## Hf₃TiCu₆ [Amm2]
PET-OMat-S (machine-learned potential) results
volume of the unit cell (20 atoms): 307.6 Å³

## GaBP₂ [P3m1]
vdW-DF-C09 results
cell volume: 64.02 Å³
number of atoms in the cell: 4
volume per atom: 16.01 Å³

## Hf₃Si₂₁N₃₂ [P6̄]
DFT-r2SCAN results
cell volume (Z = 1): 603.7 Å³
volume per atom: 10.78 Å³

## Mg₂CoH₆ [Fm3̄m]
DFT-PBEsol results
unit cell volume: 252.7 Å³
number of formula units Z: 4

## Ca3Gd2Sb3O14 [C2/m]
DFT-r2SCAN results
cell volume V: 579.5 Å³
number of formula units Z: 2

## LaRu₂B₆ [Immm]
DFT-r2SCAN results
cell volume (18 atoms): 185.8 Å³

## LaCrS3 [Pnma]
DFT-PBEsol results
volume of the unit cell (20 atoms): 378.3 Å³
volume per atom: 18.92 Å³

## MgZn2 [C2/c]
WC results
conventional cell volume (Z = 4): 188.7 Å³
volume per atom: 15.73 Å³

## PtNiAl₂ [Pmn2₁]
DFT-PBE results
unit cell volume: 112.4 Å³
number of formula units Z: 2

## KFe₂As₂ [I4/mmm]
PET-OMat-S (machine-learned potential) results
cell volume: 199.6 Å³
number of formula units Z: 2

## Rb₃LaIrO₆ [R3̄c]
DFT-PBEsol results
cell volume V (hexagonal axes): 1205 Å³
number of formula units Z: 6

## Cu2PbPAs [P4mm]
DFT (LDA) results
unit cell volume (Z = 1): 98.93 Å³

## LiLuOS [P4/nmm]
r2SCAN+rVV10 results
unit cell volume (Z = 2): 119.0 Å³
volume per atom: 14.87 Å³

## SiH₃Br [Cmc2₁]
DFT (LDA) results
volume of the conventional unit cell: 295.8 Å³
number of atoms in the cell: 20
volume per atom: 14.79 Å³

## Sc₄Pt₁₂B [Im3̄m]
DFT-r2SCAN results
volume of the conventional unit cell: 523.6 Å³
number of atoms in the cell: 34
volume per atom: 15.40 Å³

## high quartz (SiO₂)
BKS (force field) results
unit cell volume: 124.3 Å³
number of atoms in the cell: 9

## ScNi₂Pt₂Au [Imm2]
DFT-PBEsol results
cell volume: 176.2 Å³
number of atoms in the cell: 12
volume per atom: 14.69 Å³

## SrLa₂Se₄ [I4̄2d]
r2SCAN+rVV10 results
cell volume V: 758.2 Å³
number of formula units Z: 4

## La₄Y₂Sn₃N₂ [Imm2]
SevenNet-0 (machine-learned potential) results
cell volume (Z = 2): 626.5 Å³

## ZrAg₂In [F4̄3m]
SCAN results
unit cell volume (16 atoms): 308.1 Å³

## CaCdZnO₃ [P3m1]
SevenNet-l3i5 (machine-learned potential) results
unit-cell volume: 189.3 Å³
number of formula units Z: 2
volume per atom: 15.78 Å³

## K3InF6 [I4/m]
DFT-PBEsol results
cell volume V: 355.6 Å³
number of atoms in the cell: 20
volume per atom: 17.78 Å³

## W₅MoN₆ [P3m1]
MACE-MPA-0 (machine-learned potential) results
volume of the unit cell (12 atoms): 142.3 Å³
volume per atom: 11.86 Å³

## Y₂CuAl [P4/mmm]
PET-OMat-S (machine-learned potential) results
cell volume V (Z = 1): 89.12 Å³